First-principles data

Crystal & Space group & Method & Density of states within about 0.2 eV of the Fermi energy [states/eV per atom] \\
\hline
La3FeBi & R3m & vdW-DF3-opt1 & 0.867 \\